Formula & Space group & Functional & Unit-cell volume (Z = 1) [Å³] & Volume per atom [Å³] \\
\hline
Cs2SnPbSb2 & Pm & DFT-LDA & 233.7 & 38.94 \\